Calculated properties

With r²SCAN with HSE06 band edges, we obtain for the point defect $\mathrm{Zr_{Y}}$ in CuSe$_2$Y (P2/m, monoclinic) (site 1f at 0 0.5 0.5) a zero-phonon line for hole capture in charge state 0 of 1.45 eV, a relaxation energy for hole capture in charge state 0 of 0.18 eV, a mean energy of the phonons coupled to hole capture by a centre of charge 0 of 21 meV, a lower bound on the electron–phonon coupling strength (Huang–Rhys S) for hole capture at defect charge 0 of 8.4, a classical activation energy for non-radiative capture of a hole by the defect with charge 0 of 2.31 eV and a free-to-bound emission peak (radiative hole capture, initial q = 0) of 1.28 eV. With r²SCAN with HSE06 band edges, we obtain for the point defect $\mathrm{K_{Sr}}$ in K$_2$O$_{12}$P$_4$Sr (I$\bar{4}$, tetragonal) (remark: further charges may be stable) a (-1/0) defect level above the top of the valence band of 2.03 eV and a (-1/0) defect level below the bottom of the conduction band of 5.61 eV. Calculations on Ag$_2$CaF$_8$Ru (P2/m, monoclinic) with DFT (r2SCAN) yield a stiffness matrix element C$_{11}$ of 28.7 GPa, a stiffness matrix element C$_{12}$ of 37.3 GPa, a stiffness matrix element C$_{13}$ of 21.5 GPa, a stiffness matrix element C$_{22}$ of 97.9 GPa, a stiffness matrix element C$_{23}$ of 39.3 GPa and a stiffness matrix element C$_{33}$ of 72.0 GPa. With DFT (r2SCAN), we obtain for Mg$_2$Ru$_5$Si$_2$Sn (P4/mbm, tetragonal) a heat of formation of -0.31 eV atom⁻¹. With r²SCAN+rVV10 with HSE06 band edges, we obtain for the rock-salt potassium hydride (100)/cubic lead titanate (100) interface a band offset VBM(KH) − VBM(PbTiO$_3$) of -0.315 eV and a band offset CBM(KH) − CBM(PbTiO$_3$) of 1.48 eV. With r²SCAN+rVV10 shifted to the HSE06 gap, we obtain for LaScSe$_6$Y$_2$ (R3, rhombohedral) an absorption threshold for vertical transitions at α = 1 μm⁻¹ of 2.96 eV, a theoretical absorption onset relative to the band gap of 0.25 eV, an absorption threshold for vertical transitions at α = 10 μm⁻¹ of 3.06 eV, an α$_{direct}$ at λ = 589 nm of 0.00 per μm and an ideal PCE at 0.5 μm absorber thickness (direct transitions only) of 4.7 %. With r²SCAN with HSE06 band edges, we obtain for Mg on In's site in In4Sn3O12 (P1) (site 1a at 0.53 0.29 0.18, in the growth that favours it most) a ΔE$_f$(q = +2) with the Fermi energy at the VBM of 0.48 eV, a ΔE$_f$(q = 0) with the Fermi energy at the VBM of 1.70 eV and a ΔE$_f$(q = -1) with the Fermi energy at the VBM of 2.85 eV. Calculations on Cr2TiTe6 (C2/m) with r²SCAN+rVV10 yield a NN Cr–Te separation of 2.70 angstrom and a NN Ti–Te separation of 2.76 angstrom. Calculations on BiGePd$_5$ (P4/mmm, tetragonal) with DFT (r2SCAN) yield a DOS at the Fermi level (SOC included) of 0.41 per eV per atom. With DFT (PBEsol), we obtain for the point defect $\mathrm{N_{i}}$ (q = 0) in Si$_6$Ti$_3$V$_2$Zr (Pm, monoclinic) (24-atom cell, from the pure elements) a formation energy of -0.93 eV. Calculations on AmCeO$_8$V$_2$ (I$\bar{4}$m2, tetragonal) with hybrid DFT (HSE06) yield a theoretical minimum vertical gap between the valence and conduction bands of 1.75 eV. With DFT (r2SCAN), we obtain for the (0 0 1) surface plane of Mg$_5$TiZn$_6$ (Cmmm, orthorhombic) (3 Mg termination above 3 Zn and, on the other side, 3 Zn termination above Mg$_2$Ti) an average surface energy of the two slab faces of 1.02 J/m^2 and a mean surface stress (f$_{xx}$ + f$_{yy}$)/2 (tension positive) of 1.3 N/m.